Calculated properties

According to r²SCAN+rVV10 and r²SCAN, MgCdTe2 in #156 has a piezoelectric stress coefficient e33 maximized over crystal orientation of 0.20 C m⁻², a piezoelectric coefficient d33 maximized over crystal orientation of 5.3 pC/N, a largest shear piezoelectric strain coefficient of 8.6 pC/N, a magnitude of the hydrostatic piezoelectric coefficient dh of 0.3 pC/N, a maximum longitudinal g coefficient of 66.5 mV m/N and a (k_t²)_max of 0.7 %. According to r²SCAN, Cm2AgAl in #225 has a D_calc of 10.52 g/cm3, an atomisation energy per atom of 3.75 eV/atom and an electronic density of states at the Fermi level N(EF) of 0.876 per eV per atom. At the r²SCAN with HSE06 band edges level, a Ta dopant on a Zr site in HfZrO4 in #65 (remark: further charges may be stable) shows a (+/0) level relative to the valence band maximum of 4.43 eV. According to r²SCAN+U, CaCu(CO3)2 in P-1 has a ⟨V_Bader⟩(Ca) of 11.9 Å³, a ⟨V_Bader⟩(Cu) of 9.4 Å³, a ⟨V_Bader⟩(C) of 3.1 Å³ and a ⟨V_Bader⟩(O) of 13.4 Å³.